- Zr2MnRh (P4/mmm): r2SCAN magnetic moment on the zirconium atom -0.41 μ_B, magnetic moment on the manganese atom 3.33 μ_B, magnetic moment on the rhodium atom -0.04 μ_B
- barium indium tantalate (Ba2InTaO6) (Fm-3m), n-type carriers: r2SCAN with spin–orbit coupling Seebeck coefficient at 300 K and a carrier concentration of 1e+18 cm⁻³ -781 μV K⁻¹, Seebeck coefficient at 300 K and a carrier concentration of 1e+19 cm⁻³ -582 μV K⁻¹, Seebeck coefficient at 300 K and a carrier concentration of 1e+20 cm⁻³ -385 μV K⁻¹, Seebeck coefficient at 300 K and a carrier concentration of 1e+21 cm⁻³ -192 μV K⁻¹